Calculated properties

compound; symmetry; case; method; remark; enthalpy of formation [eV per atom]
rhombohedral Zr₃O₂; R3̄c; -; HSE06 hybrid DFT; doubtful: it includes the strain energy of another functional's geometry; -2.2
triclinic Cs₂Sb₃O(PO₄)₃; P1̄; -; r2SCAN meta-GGA; -; -2.1
orthorhombic K₂PdPt₂Te₄; Fmmm; -; GGA-PBEsol; -; -0.5
Sr2AuSb; Fm-3m; -; TPSS; -; -0.9
Ge2Si; P42/ncm; -; r2SCAN meta-GGA; -; 0.1
IrGaAl; Pnma; -; r2SCAN meta-GGA; -; -0.7
monoclinic PdCrS₄; P2/m; -; rev-vdW-DF2; -; -0.5
LaV₀.₃₇₅Y₀.₆₂₅O₃; Pnma; statistically disordered mixed crystal; r2SCAN+U; -; -3.6
tetragonal V₂RhNi; P4/mmm; -; PET-OMat-S (machine-learned potential); -; -0.2
trigonal Cs₃(TeO₃)Cl; P3m1; -; r2SCANh; -; -1.7
LiCa2AgF6; R3; -; PET-MAD-S 1.6 (machine-learned potential); -; -3.3
Sr2AuAs; Fm-3m; -; PBEsol+D3(BJ); -; -1.0